Formula, System, Method, Remark, SD of the (0/-2) level above E_V over sites [eV]
amorphous silicon-nitrogen (42.9 at.% Si and 57.1 at.% N), Ca_Si, HSE06, this method failed its lab check in oxides; a learned potential made the glass; the carrier often lies away from the defect, 0.68